Calculated properties

| formula | symmetry | functional | result |
|---|---|---|---|
| trigonal ordered Ge₀.₂₅Si₀.₇₅ | P-3m1 | LDA | cell volume V 162.4 Å³; number of atoms in the cell 8; volume per atom 20.31 Å³ |
| HfPtCuIn | F-43m | PET-OMat-S (machine-learned potential) | unit cell volume (16 atoms) 276.4 Å³ |
| monoclinic Ba₄P₂IBr | P2/m | HSE06 | conventional cell volume 314.2 Å³; number of formula units Z 1 |
| rhombohedral Mg₃Ga₂ intermetallic | R-3c | r²SCAN | conventional cell volume (hexagonal axes, 30 atoms) 605.4 Å³ |